r2SCAN+rVV10 gives C₁₀H₁₆Cl₂N₄O₈ (P1̄, triclinic) an electrons per atom (filled shells, C 2p) of 2.8, a band centre from the valence band top (filled shells, C 2p) of -4.63 eV, an electrons per atom (filled shells, H 1s) of 0.7, a band centre from the valence band top (filled shells, H 1s) of -5.72 eV, an electrons per atom (filled shells, O 2p) of 4.7 and a band centre from the valence band top (filled shells, O 2p) of -3.05 eV.
r²SCAN gives SrCaGe (P6̄2m, hexagonal) an electrons per atom (filled shells, Ge 4s) of 1.7, a band centre from the valence band top (filled shells, Ge 4s) of -7.63 eV, an electrons per atom (filled shells, Ge 4p) of 4.4 and a band centre from the valence band top (filled shells, Ge 4p) of -1.37 eV.
r2SCAN+U predicts that AgCuMgF₆ (C2/c, monoclinic) has an electrons per atom (filled shells, Ag 4d) of 9.3, a band centre from the valence band top (filled shells, Ag 4d) of -2.07 eV, an electrons per atom (filled shells, Cu 3d) of 9.1, a band centre from the valence band top (filled shells, Cu 3d) of -2.98 eV, an electrons per atom (filled shells, F 2p) of 5.7 and a band centre from the valence band top (filled shells, F 2p) of -3.12 eV.
r²SCAN gives Nd2Fe15Al2 (R-3m) an electrons per atom (filled shells, Nd 5d) of 2.6, a band centre from the Fermi level (filled shells, Nd 5d) of -2.17 eV, an electrons per atom (filled shells, Fe 3d) of 6.7, a band centre from the Fermi level (filled shells, Fe 3d) of -2.46 eV, an electrons per atom (filled shells, Al 3p) of 2.6 and a band centre from the Fermi level (filled shells, Al 3p) of -3.76 eV.